Simulation summary

- MgAsS3 [C2/m]: r2SCAN+rVV10 incompressibility 31 GPa
- AgBiOS [P4/nmm]: r2SCAN meta-GGA incompressibility 86 GPa
- ZrNb3In2C2 [P3m1]: r2SCAN meta-GGA incompressibility 160 GPa
- inverse spinel CoGa2O4 [Imma]: r2SCAN+U incompressibility 205 GPa
- BaAl2Ge2 [I4/mmm]: GGA-PBEsol incompressibility 50 GPa
- Zn2OS [I-42d]: r2SCAN meta-GGA incompressibility 108 GPa
- ZrScZn4 [P6_3mc], in the unit cell of ScAgZn4: r2SCAN meta-GGA incompressibility 123 GPa
- TiBi [P2_13], in the unit cell of ZrBi: HSE12 incompressibility 50 GPa
- CaPdTe [I41md]: GGA-PBEsol incompressibility 67 GPa
- Ba2Ga4Te3Se5 [Pm]: PET-OMat-S (machine-learned potential) incompressibility 23 GPa
- Au4Al3 [I4/mmm]: r2SCAN meta-GGA incompressibility 129 GPa
- TiNbO4 [Cm]: r2SCAN+U incompressibility 217 GPa
- Mn2ZnN [Cmcm]: r2SCAN meta-GGA incompressibility 102 GPa
- K2AgAuTe2 [P-6m2]: MACE-MPA-0 (machine-learned potential) incompressibility 23 GPa
- MgNi4Ag [F-43m]: r2SCAN meta-GGA incompressibility 151 GPa
- Ca5Mn8O13 [R3m]: r2SCAN+U incompressibility 142 GPa
- Sc6FeCo5 [Immm]: r2SCAN meta-GGA incompressibility 98 GPa
- ZrGa3 [I4/mmm]: r2SCAN meta-GGA incompressibility 110 GPa
- PdTl2 [I4/mcm]: r2SCAN meta-GGA incompressibility 66 GPa
- Rb2LiHgF6 [Fm-3m]: DFT-LDA incompressibility 62 GPa
- CoAl(BO3)2 [P2/c]: r2SCAN meta-GGA incompressibility 233 GPa
- LaIr3Si7 [R-3c]: r2SCAN meta-GGA incompressibility 180 GPa
- La2PdZnAs2O2 [P-4m2]: r2SCAN meta-GGA incompressibility 82 GPa
- Sr2PI [R-3m], in the unit cell of Sr2AsI: HSE06 hybrid DFT incompressibility 25 GPa